Computed values

compound  functional  remark  vibrational entropy at 300 K [k_B per atom]  zero-point energy [meV/atom]
a-Fe–Ta–B (65 at.% Fe, 10 at.% Ta and 25 at.% B)  r²SCAN  a learned potential made the glass  2.98  50.6
melt-quenched amorphous AlSiOx (Al:Si = 75:25)  r2SCAN+rVV10  a learned potential made the glass  1.58  94.9
melt-quenched amorphous Ge–Te (29 at.% Ge and 71 at.% Te)  r2SCAN+rVV10  a learned potential made the glass  5.74  20.0
melt-quenched amorphous SiBCaAlOx (Si:B:Ca:Al = 41:23:19:17)  r2SCAN+rVV10  a learned potential made the glass  1.83  101
amorphous Co87B13  r²SCAN  a learned potential made the glass  3.26  44.4
melt-quenched amorphous Si-La-O-N (cation ratio Si:La = 89:11, N/(N+O) = 0.21)  r2SCAN+rVV10  a learned potential made the glass  1.71  101
melt-quenched amorphous TiTaNbTeOx (Ti:Ta:Nb:Te = 48:25:7:20)  r2SCAN+rVV10  a learned potential made the glass  2.35  71.3
amorphous Si29Se40Te31  r2SCAN+rVV10  a learned potential made the glass  4.65  34.5